First-principles data

orthorhombic YCuS2(100) covered by B2 HoRh(110) by r²SCAN+rVV10 → shortest distance across 2.42 Å, interface dipole -0.40 eV
Cs2CuLiMg2Te4 (space group C222, #21) by r²SCAN+rVV10 → bulk modulus 24 GPa
BrSbSe2Sn (space group P2_1/m, #11) by r²SCAN+rVV10 → energy above hull 52 meV/atom, cohesive energy 3.07 eV/atom, density 5.29 g/cm³, formation energy with spin-orbit coupling -0.428 eV/atom
AgAs2Ba (space group Cmcm, #63) by r²SCAN+rVV10 → unscreened plasma energy of free electrons 4.98 eV, least unscreened plasma energy over polarisations 1.18 eV, lowest plasmon 11.44 eV, sunlight absorbed by an opaque piece 47 %, daylight through a 10 nm film 53 %, width of hyperbolic range 1.23 eV